First-principles data

Formula & Symmetry & System & Method & Remark & Result & observed \\
\hline
glassy Si–B–Al–O (23.6 at.% Si, 7.4 at.% B, 4.2 at.% Al and 64.7 at.% O) & - & - & r²SCAN+rVV10 & a learned potential made the glass & density 2.221 g/cm³; Young's modulus 64.982 GPa; mean coordination of the cations 3.806; mean bond length 1.592 Å; formation energy -2.894 eV/atom & - \\
CaH2 & P4/nmm & - & HSE06 & - & density 1.912 g/cm³; mean distance to the nearest neighbour 2.267 Å; lattice constant a 3.562 Å; lattice constant c 5.764 Å; mean distance from the H site to its 3 nearest neighbours 2.380 Å & CaH2 (orthorhombic, Pnma): density = 1.9 g/cm³ (calculated from unit cell) \\
YTaO4 & No. 36 & - & HSE06 & - & density 7.015 g/cm³; mean distance to the nearest neighbour 1.993 Å; lattice constant a 3.837 Å; lattice constant b 15.24 Å; lattice constant c 5.404 Å; mean distance from the Y site to its 9 nearest neighbours 2.587 Å & YTaO4 (phase not stated): density = 7.5 g/cm³ (Nb-activated phosphor) \\
InZr3N5 & No. 12 & - & r²SCAN & - & density 6.28 g/cm³; energy above competing phases 87 meV/atom; cohesive energy 6.16 eV/atom & - \\
YRhWO6 & No. 2 & - & r²SCAN & - & density 7.11 g/cm³; energy above competing phases 121 meV/atom; cohesive energy 6.15 eV/atom & - \\
YFe2CAs & No. 63 & - & r²SCAN & - & density 6.68 g/cm³; energy above competing phases 231 meV/atom; cohesive energy 5.28 eV/atom; states at Fermi level 0.15 per eV per atom & - \\
Zn3SnSi2O8 & No. 12 & - & HSE06 & - & density 4.604 g/cm³; mean distance to the nearest neighbour 1.770 Å; lattice constant a 12.66 Å; lattice constant b 5.692 Å; lattice constant c 5.010 Å; β of the conventional cell 94.35 ° & - \\
PtAu & No. 166 & - & r²SCAN+rVV10 & - & density 20.25 g/cm³; energy above competing phases 23 meV/atom; cohesive energy 4.94 eV/atom; states at Fermi level 0.47 per eV per atom & - \\
Bi2Ge2S5 & No. 6 & - & r²SCAN+rVV10 & - & density 5.75 g/cm³; energy above competing phases 36 meV/atom; cohesive energy 3.53 eV/atom & - \\
CaVO3 & P-1 & - & r²SCAN+U & - & density 4.28 g/cm³ & CaVO3 (perovskite type, Pnma): density = 4.291 g/cm³ (X-ray cell volume) \\
PuBr3 & No. 12 & - & r²SCAN+rVV10 & - & density 6.80 g/cm³ & PuBr3 (orthorhombic, Cmcm): density = 6.69 g/cm³ (293 K) \\
Sc2Ti2O7 & C2/m & - & r²SCAN & - & density 3.43 g/cm³; cohesive energy 6.95 eV/atom & - \\
Ag3BiO4 & I-42m & - & r²SCAN & - & density 7.177 g/cm³; mean distance to the nearest neighbour 2.143 Å; lattice constant a 5.147 Å; lattice constant c 10.42 Å; mean distance from the Bi site to its 4 nearest neighbours 2.043 Å & - \\
AgIn2Ga9 & No. 123 & - & r²SCAN & elastically unstable & density 6.78 g/cm³ & - \\
amorphous Hf64Sc36 oxide & - & - & r²SCAN+rVV10 & a learned potential made the glass & density 7.64 g/cm³ & - \\
Ga2Si2O7 & No. 2 & spin-restricted & r²SCAN & - & density 4.22 g/cm³; cohesive energy 5.74 eV/atom & - \\